{"compound": "Rh4Sb4Sr3", "space_group": "I-43m, cubic", "method": "r²SCAN", "antimony electric field gradient (Vzz) [×10²¹ V/m²]": -15.1, "asymmetry parameter of the electric field gradient at Sb": 0.00, "magnitude of e²qQ/h at the Sb site [MHz]": 198, "highest nuclear quadrupole resonance frequency of antimony [MHz]": 59.4}
{"compound": "Au5CsGa9", "space_group": "P63/mmc, hexagonal", "method": "r²SCAN", "cesium electric field gradient (Vzz) [×10²¹ V/m²]": -4.49, "asymmetry parameter of the electric field gradient at Cs": 0.00, "magnitude of e²qQ/h at the Cs site [MHz]": 0.372, "highest nuclear quadrupole resonance frequency of cesium [MHz]": 0.080}
{"compound": "CuHf2Mn", "space_group": "P4/mmm, tetragonal", "method": "r²SCAN", "hafnium electric field gradient (Vzz) [×10²¹ V/m²]": -0.06, "asymmetry parameter of the electric field gradient at Hf": 0.00, "magnitude of e²qQ/h at the Hf site [MHz]": 5.02, "highest nuclear quadrupole resonance frequency of hafnium [MHz]": 1.08, "manganese electric field gradient (Vzz) [×10²¹ V/m²]": -0.40, "asymmetry parameter of the electric field gradient at Mn": 0.00}
{"compound": "Li2Cu2HfTe4", "space_group": "C2/m", "method": "r²SCAN+rVV10", "lithium electric field gradient (Vzz) [×10²¹ V/m²]": 0.08, "asymmetry parameter of the electric field gradient at Li": 0.19, "magnitude of e²qQ/h at the Li site [MHz]": 0.074, "highest nuclear quadrupole resonance frequency of lithium [MHz]": 0.037, "copper electric field gradient (Vzz) [×10²¹ V/m²]": 0.74, "asymmetry parameter of the electric field gradient at Cu": 0.92}
{"compound": "Mn5Al", "space_group": "C2/m", "method": "r²SCAN", "aluminum electric field gradient (Vzz) [×10²¹ V/m²]": -0.90, "asymmetry parameter of the electric field gradient at Al": 0.14, "magnitude of e²qQ/h at the Al site [MHz]": 3.18, "highest nuclear quadrupole resonance frequency of aluminum [MHz]": 0.949}
{"compound": "YbRh2Si2 (YRS)", "space_group": "I4/mmm, tetragonal", "method": "r²SCAN", "rhodium electric field gradient (Vzz) [×10²¹ V/m²]": -0.50, "asymmetry parameter of the electric field gradient at Rh": 0.00, "silicon electric field gradient (Vzz) [×10²¹ V/m²]": 0.70, "asymmetry parameter of the electric field gradient at Si": 0.00}
{"compound": "Br8Co2CsSb", "space_group": "R-3, rhombohedral", "method": "r²SCAN+U+rVV10", "cesium electric field gradient (Vzz) [×10²¹ V/m²]": 3.71, "asymmetry parameter of the electric field gradient at Cs": 0.00, "magnitude of e²qQ/h at the Cs site [MHz]": 0.308, "highest nuclear quadrupole resonance frequency of cesium [MHz]": 0.066, "cobalt electric field gradient (Vzz) [×10²¹ V/m²]": 0.96, "asymmetry parameter of the electric field gradient at Co": 0.00}
{"compound": "FeMgO10Si4", "space_group": "P4/ncc, tetragonal", "method": "r²SCAN+U", "magnesium electric field gradient (Vzz) [×10²¹ V/m²]": 0.64, "asymmetry parameter of the electric field gradient at Mg": 0.00, "magnitude of e²qQ/h at the Mg site [MHz]": 3.06, "highest nuclear quadrupole resonance frequency of magnesium [MHz]": 0.918, "iron electric field gradient (Vzz) [×10²¹ V/m²]": -1.82, "asymmetry parameter of the electric field gradient at Fe": 0.00}
{"compound": "La3Ni2PtRh6", "space_group": "R-3m, rhombohedral", "method": "r²SCAN", "nickel electric field gradient (Vzz) [×10²¹ V/m²]": 2.19, "asymmetry parameter of the electric field gradient at Ni": 0.00, "magnitude of e²qQ/h at the Ni site [MHz]": 8.59, "highest nuclear quadrupole resonance frequency of nickel [MHz]": 4.30, "rhodium electric field gradient (Vzz) [×10²¹ V/m²]": -7.79, "asymmetry parameter of the electric field gradient at Rh": 0.38}
{"compound": "InNYZr2", "space_group": "P4/mmm, tetragonal", "method": "r²SCAN", "indium electric field gradient (Vzz) [×10²¹ V/m²]": 2.19, "asymmetry parameter of the electric field gradient at In": 0.00, "magnitude of e²qQ/h at the In site [MHz]": 40.9, "highest nuclear quadrupole resonance frequency of indium [MHz]": 6.82, "nitrogen electric field gradient (Vzz) [×10²¹ V/m²]": 1.21, "asymmetry parameter of the electric field gradient at N": 0.00}
{"compound": "CaFe(NO)(CN)5·4H2O", "space_group": "P-1, triclinic", "method": "r²SCAN+rVV10", "calcium electric field gradient (Vzz) [×10²¹ V/m²]": -1.01, "asymmetry parameter of the electric field gradient at Ca": 0.40, "magnitude of e²qQ/h at the Ca site [MHz]": 0.999, "highest nuclear quadrupole resonance frequency of calcium [MHz]": 0.211, "iron electric field gradient (Vzz) [×10²¹ V/m²]": 8.64, "asymmetry parameter of the electric field gradient at Fe": 0.08}
{"compound": "YbRu2Al10", "space_group": "Cmcm", "method": "r²SCAN", "ruthenium electric field gradient (Vzz) [×10²¹ V/m²]": 2.89, "asymmetry parameter of the electric field gradient at Ru": 0.47, "magnitude of e²qQ/h at the Ru site [MHz]": 32.1, "highest nuclear quadrupole resonance frequency of ruthenium [MHz]": 9.26}